Crystal	Symmetry	Theory	Magnitude of the Hf quadrupole coupling constant [MHz]	max. NQR freq. (Hf) [MHz]
Sc3MgHf	P21/m	r2SCAN meta-GGA	349	71.7